DFT results

Crystal	Symmetry	Theory	Result
trigonal AlSiTe3	P-31m	G0W0@r2SCAN (with r2SCAN's spin-orbit coupling added)	calculated excess of the least direct gap over the band gap by G0W0 with spin-orbit coupling 0.17 eV
hexagonal Hf6SnSb2	P-62m	r2SCAN	mean Bader basin volume (Hf) 18.3 Å³; mean Bader basin volume (Sn) 27.1 Å³; mean Bader basin volume (Sb) 30.4 Å³
rhombohedral Cs2Hf(BO3)2	R-3m	r2SCAN+rVV10	energy above hull 0.0 meV/atom; cohesive energy 6.31 eV/atom; density 5.57 g/cm³; formation energy with spin-orbit coupling -2.862 eV/atom
monoclinic InSb2Se	C2/m	r2SCAN+rVV10	bulk modulus 17 GPa